Calculated properties

Calculations on CsCl2 (space group I4/mmm) with r2SCAN+rVV10 shifted to the HSE06 gap yield a refractive index at 589 nm (across c) of 1.58 and a refractive index at 589 nm (along c) of 2.88.

Calculations on CsK3Cu2P2 (space group Pm) with r2SCAN+rVV10 shifted to the HSE06 gap yield a refractive index at 589 nm (at 30° from a) of 2.46, a refractive index at 589 nm (at 49° from c) of 2.88 and a refractive index at 589 nm (along b) of 3.53.

With r2SCAN shifted to the HSE06 gap, we obtain for monoclinic RbTaO3 a refractive index at 589 nm (at 18° from c) of 1.89, a refractive index at 589 nm (at 23° from a) of 1.90 and a refractive index at 589 nm (along b) of 1.90.

With r2SCAN shifted to the HSE06 gap, we obtain for Ac4CuO7 (space group C2/m) a refractive index at 589 nm (at 66° from c) of 1.97, a refractive index at 589 nm (at 23° from a) of 2.05 and a refractive index at 589 nm (along b) of 2.63.

With r2SCAN+U shifted to the HSE06 gap, we obtain for CaLaMnFeO6 (space group Pc) a refractive index at 589 nm (nearly perpendicular to the ab plane) of 2.59, a refractive index at 589 nm (along b) of 2.59 and a refractive index at 589 nm (at 6° from a) of 2.60.

With r2SCAN shifted to the HSE06 gap+SOC, we obtain for KBi4F13 (space group I-4) a refractive index at 589 nm (across c) of 1.81 and a refractive index at 589 nm (along c) of 1.82.

Calculations on Au2InSbSe4 (space group P1) with r2SCAN+rVV10 shifted to the HSE06 gap yield a refractive index at 589 nm (at 24° from b) of 3.53, a refractive index at 589 nm (at 43° from c) of 3.97 and a refractive index at 589 nm (at 47° from c) of 4.04.

Calculations on Li2Ni3F8 (space group C2/m) with r2SCAN+U shifted to the HSE06 gap yield a refractive index at 589 nm (perpendicular to the bc plane) of 1.47, a refractive index at 589 nm (along c) of 1.50 and a refractive index at 589 nm (along b) of 1.50.